First-principles data

- monoclinic Na₈Ga₂O₇ (P2₁/c), Na-on-Ga antisite (NaGa), Wyckoff 4e, x = 0.19, y = 0.72, z = 0.15: DD-RSH-CAM (0/−) thermodynamic transition level above the valence band edge 3.51 eV, (0/−) thermodynamic transition level below the conduction band edge 2.80 eV, (−/2−) thermodynamic transition level above the valence band edge 4.08 eV, (−/2−) thermodynamic transition level below the conduction band edge 2.23 eV